Task: estimate the r2SCAN result for SrPd5 (space group P6/mmm).
Answer: resistivity at 300 K of a square wire 8 nm wide in r2SCAN, with any correction for spin-orbit coupling 23.4 μΩ cm, Drude lifetime of the electrons at 300 K 10.9 fs, phonon-limited resistivity at 77 K by Ziman's formula in r2SCAN, with any correction for spin-orbit coupling 4.13 μΩ cm, plasma energy in r2SCAN 4.67 eV, rise of the phonon-limited resistivity with temperature at 300 K in r2SCAN, with any correction for spin-orbit coupling 0.347 % per K and ratio of the highest to the lowest resistivity by direction in r2SCAN, with any correction for spin-orbit coupling 1.31

Task: estimate the r2SCAN result for YMgAl (space group P-62m).
Answer: resistivity at 300 K of a square wire 8 nm wide in r2SCAN, with any correction for spin-orbit coupling 45.2 μΩ cm, Drude lifetime of the electrons at 300 K in r2SCAN, with any correction for spin-orbit coupling 41.2 fs, phonon-limited resistivity at 77 K by Ziman's formula in r2SCAN, with any correction for spin-orbit coupling 5.26 μΩ cm, plasma energy in r2SCAN, with any correction for spin-orbit coupling 1.82 eV, rise of the phonon-limited resistivity with temperature at 300 K in r2SCAN, with any correction for spin-orbit coupling 0.370 % per K and ratio of the highest to the lowest resistivity by direction in r2SCAN, with any correction for spin-orbit coupling 2.79